First-principles data

Formula	Symmetry	System	Theory	Result
monoclinic Tl3Y2PuSe6	C2/m, No. 12	-	r2SCAN+rVV10 shifted to the HSE06 gap	n(0) 2.58; high-frequency relative permittivity 6.68; optical constant n at 589 nm 2.77; zero-frequency electronic birefringence Δn(0) 0.032; Δn(589 nm) 0.023; direct absorption edge (α = 1 μm⁻¹) 2.30 eV
orthorhombic Fe3Pd5	Cmmm, No. 65	spins ferromagnetic	PBEsol+SOC	near-Fermi-level density of states (DOS, window half-width ≈ 0.4 eV) 0.917 states/eV per atom; maximum local spin moment 3.109 Bohr magnetons; largest orbital moment magnitude on any atom 0.073 Bohr magnetons